hexagonal ZnYSi (No. 194) by DFT-r2SCAN → formation enthalpy -0.73 eV/atom
Rh2BiSb (P-6m2) by DFT-r2SCAN → formation enthalpy -0.34 eV/atom
orthorhombic Rh4La5 (No. 62) by DFT-r2SCAN → formation enthalpy -0.72 eV/atom
tetragonal SnZn2SiAs4 (No. 121) by DFT-r2SCAN → formation enthalpy -0.26 eV/atom